Calculated properties

CeCu2Si2 (I4/mmm) | PBE+D3 | magnetic moment per formula unit: 0.00 μB
ReSnS2Se2 (P3m1) | DFT-PBE (remark: another spin order may be lower) | total spin moment: 0.88 μB/formula unit
MoTc₂B (Cmcm, orthorhombic) | DFT-r2SCAN | net magnetic moment per formula unit: 0.00 μB
Mn₂Au₃ (I4/mmm, tetragonal) | vdW-DF-cx (remark: other calculations of this phase find no net moment) | net moment: 8.01 μB per formula unit